First-principles data

Ra2MgMoO6 [R-3m, rhombohedral] was studied in r2SCAN+rVV10, where its unit cell volume (hexagonal axes, Z = 6) equals 854.4 Å³ and its volume per atom equals 14.24 Å³.
Within SevenNet-0 (machine-learned potential), NbW2CoAl2 [Pmma, orthorhombic] (remark: doubtful: it relaxed to a cell whose proportions differ from the given one's by over 8%) is found to have a unit cell volume of 180.6 Å³ and a number of formula units Z of 2.